| Crystal | measured | Theory | Remark | Result |
|---|---|---|---|---|
| cubic CuI(110)/Si(110) junction, fit 2 | - | r2SCAN+rVV10 with HSE06 band edges | - | VBO (film relative to the substrate) -0.205 eV; CBO (film relative to the substrate) 1.24 eV |
| rhombohedral LaAlO3(01-12)/SrTiO3(100) junction, fit 3 | the interface of SrTiO3 with LaAlO3: valence band offset 0.15 eV (LaAlO3's edge is the higher) | HSE06 | this method missed its lab check | VBO (film relative to the substrate) 0.47 eV; CBO (film relative to the substrate) 2.39 eV |
| PbS(100)/NaI(100) junction | - | r2SCAN+rVV10 with HSE06 band edges | - | VBO (film relative to the substrate) 2.01 eV |
| InGaAs2(100) [zincblende (110)]/AlInP2(100) [zincblende (110)] junction, fit 2 | - | r2SCAN+rVV10 with HSE06 band edges | not checked against measurements | VBO (film relative to the substrate) 0.86 eV; CBO (film relative to the substrate) -0.77 eV |
| Na3Sb(0001)/rhombohedral Al2O3(01-12) junction, fit 2 | - | r2SCAN+rVV10 with HSE06 band edges | - | VBO (film relative to the substrate) 4.19 eV; CBO (film relative to the substrate) -3.12 eV |
| Sr2GeSe4(100)/ferroelectric orthorhombic ZrO2(110) junction, fit 2 | - | r2SCAN+rVV10 with HSE06 band edges | - | VBO (film relative to the substrate) 1.57 eV; CBO (film relative to the substrate) -1.30 eV |
| Ca3BiN(110)/rhombohedral Al2O3(01-12) junction, fit 2 | - | r2SCAN+rVV10 with HSE06 band edges | - | VBO (film relative to the substrate) 4.35 eV; CBO (film relative to the substrate) -3.13 eV |
| CuInSe2(101)/CdSnP2(101) junction, fit 2 | - | r2SCAN+rVV10 with HSE06 band edges | this method missed its lab check | VBO (film relative to the substrate) -0.28 eV; CBO (film relative to the substrate) -0.74 eV |
| Gd2Sn2O7(110)/Si(110) junction | - | r2SCAN+rVV10 with HSE06 band edges | 4f levels left out | VBO (film relative to the substrate) -2.35 eV; CBO (film relative to the substrate) 1.09 eV |
| YOF(0001)/Ag3AsS4(010) junction | - | r2SCAN+rVV10 with HSE06 band edges | - | VBO (film relative to the substrate) -1.46 eV; CBO (film relative to the substrate) 3.61 eV |
| MgGeAs2(110)/AlInP2(100) [zincblende (110)] junction | - | r2SCAN+rVV10 with HSE06 band edges | not checked against measurements | VBO (film relative to the substrate) 0.36 eV; CBO (film relative to the substrate) -0.32 eV |
| SrGa2Te4(010)/InGaO3(10-10) junction | - | r2SCAN+rVV10 with HSE06 band edges | - | VBO (film relative to the substrate) 2.79 eV; CBO (film relative to the substrate) 0.34 eV |
| cubic ZnS(110)/Ca2GeO4(010) junction | - | r2SCAN+rVV10 with HSE06 band edges | - | VBO (film relative to the substrate) 1.80 eV; CBO (film relative to the substrate) -0.247 eV |
| Lu2Ti2O7(110)/Li2S(110) junction | - | r2SCAN+rVV10 with HSE06 band edges | - | VBO (film relative to the substrate) -1.67 eV; CBO (film relative to the substrate) -1.72 eV |
| SrHCl(001)/As2Te3(100) junction | - | r2SCAN+rVV10 with HSE06 band edges | - | VBO (film relative to the substrate) -2.03 eV; CBO (film relative to the substrate) 2.34 eV |
| GaAs(110)/Si(110) junction | the interface of Si with GaAs: valence band offset 0.05 eV (in size, photoemission) | HSE06 | - | VBO (film relative to the substrate) 0.10 eV |
| Ca4P2O(101)/Ag3PSe4(010) junction | - | r2SCAN+rVV10 with HSE06 band edges | - | VBO (film relative to the substrate) 0.52 eV; CBO (film relative to the substrate) 1.23 eV |
| F-43m CuBr(110) on Fd-3m Ge(110) | the interface of Ge with CuBr: valence band offset 0.7 eV (in size, photoemission), conduction band offset 1.6 eV (in size, photoemission) | r2SCAN+rVV10 with dielectric-dependent hybrid r2SCAN band edges | not checked against measurements | VBO (film relative to the substrate) -1.40 eV; CBO (film relative to the substrate) 0.67 eV |
| I41/amd HfSiO4(110) on I4/mmm Na4OI2(001) | - | r2SCAN+rVV10 with HSE06 band edges | - | VBO (film relative to the substrate) -3.57 eV; CBO (film relative to the substrate) 0.00 eV |
| BaHfN2(001)/BaSnO3(100) junction | - | r2SCAN+rVV10 with HSE06 band edges | - | VBO (film relative to the substrate) 1.67 eV; CBO (film relative to the substrate) 1.23 eV |
| ZnSnSb2(100)/AgInTe2(001) junction, fit 2 | - | r2SCAN+rVV10 with HSE06 band edges | not checked against measurements | VBO (film relative to the substrate) 0.27 eV; CBO (film relative to the substrate) -0.16 eV |
| CrN(100)/GaAs(110) junction | - | r2SCAN+rVV10 with HSE06 band edges | - | VBO (film relative to the substrate) -0.36 eV; CBO (film relative to the substrate) -0.05 eV |
| InSe(0001) [P63/mmc]/SrZn2P2(0001) junction | - | r2SCAN+rVV10 with HSE06 band edges | - | VBO (film relative to the substrate) -1.26 eV; CBO (film relative to the substrate) -1.58 eV |
| Pnma PbBi2S4(001) on F-43m GaAs(110) | - | r2SCAN+rVV10 with HSE06 band edges | - | VBO (film relative to the substrate) -0.716 eV; CBO (film relative to the substrate) -0.740 eV |
| cubic ZrO2(110)/BaPbO3(121) junction | - | r2SCAN+rVV10 with HSE06 band edges | - | VBO (film relative to the substrate) -0.117 eV; CBO (film relative to the substrate) 4.36 eV |
| SrAu2O4(112)/Y2SiO5(20-1) junction | - | r2SCAN+rVV10 with HSE06 band edges | - | VBO (film relative to the substrate) 0.77 eV; CBO (film relative to the substrate) -2.66 eV |
| HfGeO4(001)/SrS(100) junction | - | r2SCAN+rVV10 with HSE06 band edges | - | VBO (film relative to the substrate) -2.98 eV; CBO (film relative to the substrate) -0.15 eV |
| LiRhO2(0001)/HfS2(0001) junction | - | r2SCAN+rVV10 with HSE06 band edges | - | VBO (film relative to the substrate) 0.379 eV; CBO (film relative to the substrate) 1.92 eV |
| trigonal GeO2(10-11)/Sr4P2O(001) junction | - | r2SCAN+rVV10 with HSE06 band edges | - | VBO (film relative to the substrate) -3.79 eV; CBO (film relative to the substrate) -0.26 eV |
| CsS(011)/hexagonal BN(0001) junction | - | r2SCAN+rVV10 with HSE06 band edges | - | VBO (film relative to the substrate) 3.05 eV; CBO (film relative to the substrate) 0.236 eV |
| LaOF(100)/CuGaSe2(110) junction | - | r2SCAN+rVV10 with HSE06 band edges | - | VBO (film relative to the substrate) -2.84 eV; CBO (film relative to the substrate) 2.18 eV |
| monoclinic BiVO4(010)/AgTcO4(001) junction | - | r2SCAN+rVV10 with HSE06 band edges | - | VBO (film relative to the substrate) 0.124 eV; CBO (film relative to the substrate) 0.747 eV |